Simulation summary

With PBEsol, we obtain for Li3AcAs2 [P-3m1] an average volume per atom of 19.9 A^3/atom. Calculations on LaRhGa3 [Cmcm] with r2SCAN yield a C44 of 54.7 GPa, a C55 of 69.1 GPa and a C66 of 46.3 GPa. With r²SCAN+rVV10 with HSE06 band edges, we obtain for a missing Bi atom in Ba2CaBi2 [Cmc2_1] (at (0, 0.18, 0.74) on Wyckoff site 4a, growth optimized to form this defect) a formation energy (EF = Eg/2) of 1.30 eV. With r2SCAN, we obtain for MgPt2Al5 [Immm] a C44 of 48.4 GPa, a C55 of 44.2 GPa and a C66 of 65.3 GPa. With r2SCAN, we obtain for Sr(OH)Cl [P6_3mc] an energy spacing of the two uppermost valence bands of 0.00 eV. Calculations on the (001) surface of AgAsO2 [Pbca] with r2SCAN yield a surface ionization energy of 5.54 eV. With r²SCAN+rVV10, we obtain for ScPdCu [Cmcm] an average volume per atom of 16.1 A^3/atom. Calculations on Pnnm RuAs2(010) on P63/mmc MoTe2(0001) with r²SCAN+rVV10 yield an ideal work of separation of 0.418 J/m2, a shortest nearest-neighbor distance across the interface of 3.10 Å and a potential step due to the interface dipole of 0.623 eV. Calculations on PdSeO3 [C2/m] with r²SCAN+rVV10 yield a mass per unit volume of 5.34 g/cm^3, a formation energy with respect to competing phases of 7 meV atom⁻¹ and a cohesive energy per atom of 3.84 eV per atom. Calculations on free carriers (electrons) in half-Heusler HoPdBi with r²SCAN + spin-orbit coupling (remark: The undoped crystal's own electrons and holes change the coefficient by 10 μV/K or more up to 10¹⁹ per cm³ at 300 K, up to 10²⁰ at 600 K and up to 10²⁰ at 900 K, and the second set's often at heavier doping and lower temperature too. Those values hang on the gap, and on giving electrons and holes the same relaxation time. In the DFT code and without spin-orbit coupling, HSE06 gives these bands a gap of 0.15 eV) yield a thermoelectric power at 900 K and a carrier density of 1e+18 cm⁻³ of -44 μV/K, a thermoelectric power at 900 K and a carrier density of 1e+19 cm⁻³ of -59 μV/K, a thermoelectric power at 900 K and a carrier density of 1e+20 cm⁻³ of -164 μV/K and a thermoelectric power at 900 K and a carrier density of 1e+21 cm⁻³ of -134 μV/K. With r²SCAN with HSE06 band edges, we obtain for a missing P atom in MoFe2P12 [Pbcn] (Wyckoff 8d, x = 0.17, y = 0.02, z = 0.8, optimal growth conditions for forming this defect) a formation energy in the 0 charge state with the Fermi level at the valence band maximum of 2.78 eV, a formation energy in the -1 charge state with the Fermi level at the valence band maximum of 3.41 eV, a formation energy in the -2 charge state with the Fermi level at the valence band maximum of 4.12 eV and a formation energy in the -3 charge state with the Fermi level at the valence band maximum of 5.31 eV. Calculations on Ga5P3Te3 [Pmm2] with HSE06 yield a computed band-gap energy of 0.34 eV. Calculations on Ge2AsS2 [C2/m] with rev-vdW-DF2 yield a mass per unit volume of 3.94 g/cm^3, a formation energy with respect to competing phases of 157 meV atom⁻¹ and a total DOS at the Fermi energy of 0.20 per eV per atom. With r²SCAN+rVV10, we obtain for hafnium oxide (100) [P4_2/nmc] deposited on boron phosphide (110) [F-43m] an ideal work of separation of 1.42 J/m2, a shortest nearest-neighbor distance across the interface of 1.39 Å and a potential step due to the interface dipole of -1.65 eV. Calculations on BaSnNb2O8 [C2/m] with HSE06 yield a computed band-gap energy of 5.81 eV. Calculations on HgIn2GeAs4 [I-42m] with r²SCAN+rVV10 yield a formation enthalpy of -0.17 eV per atom. Calculations on CdAlSbS [R3m] with r2SCAN yield a formation enthalpy of -0.59 eV per atom. With r2SCAN, we obtain for ZnSc5Se4 [I4/m] a CIELAB lightness of 71, a color coordinate a* of 2, a b* coordinate in CIELAB colour space of 7 and a C* of 7. Calculations on Sr4MnF10 [I4/m] with r²SCAN+U yield a ΔE_hull of 35 meV atom⁻¹ and a mass per unit volume of 4.34 g/cm^3. With r²SCAN+rVV10, we obtain for NpO2(IO3)2 [P2_1/c] a ΔE_hull of 0.0 meV atom⁻¹, a cohesive energy per atom of 4.09 eV per atom, a mass per unit volume of 6.03 g/cm^3 and a SOC-corrected formation energy of -1.302 eV per atom. With r2SCAN, we obtain for Mn2Pt5Zn [Pbam] a Fermi-level density of states of 0.39 per eV per atom. Calculations on V4RuIr5 [P4/mmm] with r2SCAN yield a DOS at EF with SOC of 1.01 per eV per atom and a cohesive energy Ec including the spin-orbit interaction of 6.11 eV per atom. With PET-OMAD-S+D3(BJ) (machine-learned potential), we obtain for BeCdSe2 [Cm] (under 1 GPa pressure) an average volume per atom of 20.8 A^3/atom. Calculations on Sb-site O in Sr2MgSb2 [Cmc2_1] (Wyck. 4a, frac. coords. 0 0.17 0.74) with HSE06 yield a (+1/0) defect level above the top of the valence band of 1.09 eV, a (+1/0) defect level below the bottom of the conduction band of 0.27 eV, a (0/−1) defect level above the top of the valence band of 1.31 eV and a (0/−1) defect level below the bottom of the conduction band of 0.06 eV.